First-principles data

When CaMgSi [P6̄2m] is calculated with DFT (r2SCAN), the G-modulus is 47.0 GPa, the Young's modulus of elasticity is 109 GPa, the Poisson's coefficient ν is 0.16, the mass density is 2.26 g/cm3, the incompressibility K is 53.4 GPa and the universal anisotropy is 0.02.